DFT results

When SrMg₂FeH₈ in P3̄m1, #164 is calculated with DFT-r2SCAN, the highest polar LO phonon frequency is 1862 1/cm.
We ran DFT-r2SCAN on Mg₂B₂O₅ (magnesium pyroborate) in P2₁/c, #14 and found that its highest polar LO phonon frequency is 1571 1/cm.
We ran DFT-r2SCAN on Ba2Hf3O8 in C2/m and found that its highest polar LO phonon frequency is 643 1/cm.
We ran DFT-r2SCAN on GaTaO4 in Cmmm and found that its highest polar LO phonon frequency is 802 1/cm.
When GaCrF₆ in R3̄, #148 is calculated with r²SCAN+U and HSE06, the highest polar LO phonon frequency is 696 1/cm.
When AgAlSnSe₄ in I4̄, #82 is calculated with r²SCAN and r²SCAN+rVV10, the highest polar LO phonon frequency is 382 1/cm.
When K2CoF4 in C2/m is calculated with r²SCAN+U and HSE06, the highest polar LO phonon frequency is 513 1/cm.
When Na3Sr(CO3)(PO4) in P21 is calculated with DFT-r2SCAN, the highest polar LO phonon frequency is 1536 1/cm.
When MgSb₄Se₇ in P3̄m1, #164 is calculated with r²SCAN and r²SCAN+rVV10, the highest polar LO phonon frequency is 280 1/cm.
We ran DFT-r2SCAN on MgS (magnesium sulfide) in R3m, #160 and found that its highest polar LO phonon frequency is 434 1/cm. When MgS (NaCl type, Fm-3m) is measured, the zone-centre LO phonon is 430 cm⁻¹.
We ran DFT-r2SCAN on Bi₁₄MoO₂₄ in P1, #1 and found that its highest polar LO phonon frequency is 899 1/cm.
When MgHg₃S₄ in P4̄3m, #215 is calculated with r²SCAN and r²SCAN+rVV10, the highest polar LO phonon frequency is 357 1/cm.
We ran r²SCAN and r²SCAN+rVV10 on Hg₂TeBr₃ in P2₁/c, #14 and found that its highest polar LO phonon frequency is 190 1/cm.
We ran DFT-r2SCAN on MgTiN₂ in Pnma, #62 and found that its highest polar LO phonon frequency is 825 1/cm.
When TbCrO₄ (terbium chromate(V)) in I4₁22, #98 is calculated with r²SCAN+U and HSE06, the highest polar LO phonon frequency is 947 1/cm.
We ran DFT-r2SCAN on orthorhombic lead zirconate and found that its highest polar LO phonon frequency is 753 1/cm.